First-principles data

We ran r2SCAN on monoclinic CuF2 (P21/c) and found that its C46 is -9.0 GPa.

We ran HSE06 on Y2Pt5Si2 (P4/mmm) (remark: doubtful) and found that its N(E) within ~0.2 eV of E_F is 0.289 states/eV per atom.

When La3Ni2Pt2Ge4 (Immm) is calculated with r2SCAN, the electronic DOS at the Fermi energy is 0.75 per eV per atom.

We ran r2SCAN on Mn5Pd10In4Sb (R-3m) and found that its magnitude of the Mn spin magnetic moment with spin-orbit coupling is 4.22 μ_B and its net spin moment with SOC is 22.15 μB per formula unit.